Computed values

According to DFT (PBEsol), Al5TaTi4 in P4/mmm, No. 123 has a unit-cell volume of 158.8 Å³ and a number of formula units Z of 1.
At the DFT (r2SCAN) level, PtMoHf2 in P4/mmm, No. 123 shows a unit-cell volume (4 atoms) of 72.11 Å³ and a volume per atom of 18.03 Å³.
At the HISS level, CdAg2GeTe3Se in Cm, No. 8 shows a volume of the conventional unit cell of 487.8 Å³, a number of formula units Z of 2 and a volume per atom of 30.49 Å³.
According to r2SCAN+D3(BJ), Hf2TiSnTe5S3 in Pm has a cell volume V (Z = 1) of 331.5 Å³.
At the DFT (r2SCAN) level, ordered Ba0.75Sr0.25O2 in Imm2, No. 44 shows a volume of the unit cell (24 atoms) of 476.7 Å³.
According to PET-OMat-S (machine-learned potential), Ti2TaVO8 in Pmm2 has a unit cell volume of 216.9 Å³ and a number of atoms in the cell of 12.
According to DFT (PBEsol), Al2MoTi in I4/mmm, No. 139 has a unit cell volume (Z = 2) of 121.5 Å³.
According to r2SCAN+rVV10, IrNbTe5 in Cmcm, No. 63 has a volume of the conventional unit cell (28 atoms) of 765.0 Å³.
According to DFT (PBEsol), hexagonal Sc3In in P63/mmc has a cell volume of 178.5 Å³ and a number of atoms in the cell of 8.
According to DFT (r2SCAN), GeTi2O6 in C222, No. 21 has a cell volume of 338.7 Å³, a number of formula units Z of 2 and a volume per atom of 18.82 Å³.
According to r2SCAN+U+rVV10, VSeF2 in P-1, No. 2 has a conventional cell volume of 778.6 Å³, a number of formula units Z of 12 and a volume per atom of 16.22 Å³.
At the DFT (r2SCAN) level, Na3Li3ZnO4 in P63mc shows a cell volume V of 235.6 Å³ and a number of atoms in the cell of 22.